YHfSnN3 (P1, triclinic) / r2SCAN+rVV10 / net magnetic moment 0.00 μB/formula unit
CsSnSb (P6_3mc, hexagonal) / optB86b-vdW / magnetic moment per formula unit 0.00 μB
Ag5AlSn2 (Pmm2, orthorhombic) / DFT-r2SCAN / total magnetic moment per formula unit 0.00 μB
In2MoO6 (P4_2/mnm, tetragonal) / r2SCAN+U+rVV10 / total magnetic moment 0.00 μB per formula unit
α-GdB3O6 / DFT-PBE / total magnetic moment 0.00 μB/formula unit
LiAg3O2 (Ibam, orthorhombic) / DFT-PBE / net magnetic moment per formula unit 0.00 μB
Gd2Y2O4TeF2 (R-3m, rhombohedral) / DFT-r2SCAN / magnetic moment 0.00 μB per formula unit
TiTa3Ni2 (Fmm2, orthorhombic) / DFT-r2SCAN / total spin moment per formula unit 0.00 μB
In2CoSn (P3m1, trigonal) / DFT-PBE (remark: another spin order may be lower) / net magnetic moment per formula unit 0.77 μB
Y3MgN (Pm-3m, cubic) / DFT-r2SCAN / net moment 0.00 μB per formula unit
LaIrC (P4/mmm) / r2SCAN+rVV10 / net moment 0.00 μB/formula unit
CsIr2Sb2 (I4/mmm) / DFT-r2SCAN / magnetic moment 0.00 μB/formula unit
FePtAuCu (I-4m2, tetragonal) / vdW-DF2 (remark: another spin order may be lower) / total magnetic moment 3.40 μB/formula unit
Ba17HgSb6(BO3)6 (P31m) / HSEsol / net magnetic moment per formula unit 0.00 μB
Y3Mg2Ni2 (Cmmm, orthorhombic) / DFT-r2SCAN / magnetic moment 0.00 μB/formula unit
Sc2Ta2W3Re2 (I4/mmm) / DFT-r2SCAN / net moment 0.00 μB/formula unit
Li2MgSiO4 (I-42m, tetragonal) / DFT-r2SCAN / magnetic moment per formula unit 0.00 μB
KC4N3 (R-3c) / DFT-r2SCAN / magnetic moment 0.00 μB per formula unit
SrCaSc2O5 (C2/m, monoclinic) / DFT-PBE / magnetic moment 0.00 μB/formula unit
NaPt4Ga2 (P42/mnm) / DFT-r2SCAN / total spin moment 0.00 μB/formula unit
BaMo(BO3)2 (P-1) / r2SCAN+U / net moment 0.00 μB/formula unit
Co4Al2InGe (Pmmm, orthorhombic) / DFT-HSE06 (remark: another spin order may be lower) / magnetic moment 3.41 μB/formula unit
MgAuAl3 (Cmcm, orthorhombic) / DFT-r2SCAN / magnetic moment per formula unit 0.00 μB
KHSiO3 (Cmce, orthorhombic) / r2SCAN+rVV10 / net moment 0.00 μB/formula unit
TlAg16Al8B7S32 (I-4, tetragonal) / B3LYP / total magnetic moment per formula unit 0.00 μB
LaAgAl4Ge2 (R-3m, rhombohedral) / DFT-r2SCAN / total spin moment per formula unit 0.00 μB
YMnF6 (Fm-3m, cubic) / r2SCAN+rVV10 (remark: another spin order may be lower) / net magnetic moment 4.0 μB/formula unit
MnGe2O6 (P4_2/mnm, tetragonal) / r2SCAN+U / magnetic moment 3.00 μB/formula unit
Eu2NiRhIn4 (Amm2, orthorhombic) / DFT-r2SCAN / total magnetic moment per formula unit 14.07 μB
K2CdThS4 (P2/m, monoclinic) / DFT-r2SCAN / magnetic moment 0.00 μB/formula unit
LiSn2N3 (Cmc2_1, orthorhombic) / DFT-r2SCAN / magnetic moment per formula unit 0.00 μB
Nd3MnSi5 (P-62m, hexagonal) / DFT-r2SCAN (remark: 4f moments left out) / magnetic moment 2.96 μB per formula unit